Simulation summary

AlVO4 (F-43m), Ti substituting for V, 12.5% Ti
functional: DFT (PBEsol)
calculated width of the largest electronic gap close to E<sub>F</sub>: 3.108 eV
calculated energy gap between occupied and unoccupied states: 0.000 eV

2H-MoSe<sub>2</sub>
functional: HSE06+D3(BJ)
calculated width of the largest electronic gap close to E<sub>F</sub>: 1.115 eV
calculated energy gap between occupied and unoccupied states: 1.115 eV
experiment: band gap = 1.1 eV (2H, indirect)

GeGa4Se7 (Pc), Sb substituting for Se (site 2 of 7), 1 in 28
functional: HSE06+SOC
calculated width of the largest electronic gap close to E<sub>F</sub>: 1.261 eV
calculated energy gap between occupied and unoccupied states: 0.841 eV
total spin moment per cell: 0.961 μB
largest local magnetic moment (spin contribution): 0.386 μB
maximum magnitude of the site-projected orbital moment: 0.004 μB

triclinic TaNb<sub>3</sub>O<sub>10</sub> (No. 1), neutral niobium vacancy (site 2 of 3), 28 atoms per supercell
functional: hybrid DFT (HSE06)
calculated width of the largest electronic gap close to E<sub>F</sub>: 4.074 eV
calculated energy gap between occupied and unoccupied states: 4.074 eV
total spin moment per cell: 1 μB
largest local magnetic moment (spin contribution): 0.414 μB

monoclinic Al<sub>2</sub>Ti<sub>2</sub>GeO<sub>9</sub> (No. 12), phosphorus at the oxygen position (site 3 of 7), 1-in-18 replacement
functional: r2SCAN50
remark: doubtful
calculated width of the largest electronic gap close to E<sub>F</sub>: 1.224 eV
calculated energy gap between occupied and unoccupied states: 0.000 eV
total spin moment per cell: 0.333 μB
largest local magnetic moment (spin contribution): 0.188 μB

Ge-III
functional: hybrid DFT (HSE06)
calculated width of the largest electronic gap close to E<sub>F</sub>: 0.969 eV
calculated energy gap between occupied and unoccupied states: 0.969 eV

wurtzite BeO, silver at the beryllium position, 1-in-18 replacement
functional: revTPSS
calculated width of the largest electronic gap close to E<sub>F</sub>: 4.522 eV
calculated energy gap between occupied and unoccupied states: 0.000 eV
experiment: undoped BeO (P63mc): band gap = 10.59 eV (ground-state structure, not zinc-blende)

orthorhombic Cd<sub>2</sub>ZnO<sub>3</sub> (No. 44)
functional: r2SCANh
calculated width of the largest electronic gap close to E<sub>F</sub>: 0.983 eV
calculated energy gap between occupied and unoccupied states: 0.983 eV